When orthorhombic Ag2Au3Zn3 intermetallic in Immm, orthorhombic is calculated with r²SCAN, the distance to the convex hull is 29 meV atom⁻¹, the E_coh per atom is 2.71 eV per atom, the N(E_F) is 0.27 per eV per atom, the bare Sommerfeld coefficient is 5.12 mJ/(mol K²), the calculated density is 12.98 g/cm³ and the formation energy with SOC is -0.163 eV per atom.
We ran r²SCAN on tetragonal ScZrPd14 intermetallic in P4/mmm, tetragonal and found that its distance to the convex hull is 29 meV atom⁻¹, its E_coh per atom is 4.64 eV per atom, its N(E_F) is 0.85 per eV per atom, its bare Sommerfeld coefficient is 32.2 mJ/(mol K²) and its calculated density is 10.94 g/cm³.
We ran r²SCAN on orthorhombic Ca6AgSi2 (calcium silver silicide) in Immm, orthorhombic and found that its distance to the convex hull is 91 meV atom⁻¹, its E_coh per atom is 3.09 eV per atom, its N(E_F) is 0.39 per eV per atom, its bare Sommerfeld coefficient is 8.28 mJ/(mol K²) and its calculated density is 2.54 g/cm³.
We ran r²SCAN on NbNi9Si2 in P4/mmm and found that its distance to the convex hull is 21 meV atom⁻¹, its E_coh per atom is 5.17 eV per atom, its N(E_F) is 0.33 per eV per atom, its bare Sommerfeld coefficient is 9.2 mJ/(mol K²) and its calculated density is 8.55 g/cm³.